First-principles data

blue gold (In2Au) | r2SCAN meta-GGA | cell volume V (Z = 4): 283.1 Å³